Calculations on ZrPdZn₂ [Cmcm] with r²SCAN yield a cell volume V of 262.7 Å³ and a number of atoms in the cell of 16.
Calculations on Na₂NiO₂ [Immm] with GGA-PBE yield a cell volume V of 126.7 Å³ and a number of formula units Z of 2.
Calculations on rock-salt aluminum nitride with GGA-PBE yield a volume of the conventional unit cell (Z = 4) of 67.88 Å³.
With r2SCAN+rVV10, we obtain for RaSn₁₂Te₁₃ [P1] a unit-cell volume of 861.1 Å³ and a number of atoms in the cell of 26.
Calculations on InGaSbAs [P3m1] with PET-MAD-S 1.6 (machine-learned potential) yield a cell volume V (4 atoms) of 115.3 Å³.
Calculations on CaSeO4 [I41/a] with HSE06+D3 yield a volume of the conventional unit cell of 290.4 Å³, a number of atoms in the cell of 24 and a volume per atom of 12.10 Å³.
With PET-OMat-S (machine-learned potential), we obtain for ZrIrGa5 [P4/mmm] a unit cell volume (7 atoms) of 122.7 Å³ and a volume per atom of 17.53 Å³.
Calculations on Ag₅Si₃ [C2/m] with PET-OMAD-S (machine-learned potential) yield a unit cell volume of 266.2 Å³ and a number of atoms in the cell of 16.